Compound  Symmetry  Method  Minimum optical phonon frequency at q = 0 [1/cm]  Highest Γ-point phonon frequency including LO–TO splitting [1/cm]  max. principal static dielectric constant εs
monoclinic Ge3SiS8  C2  r2SCAN+rVV10  20  564  6.9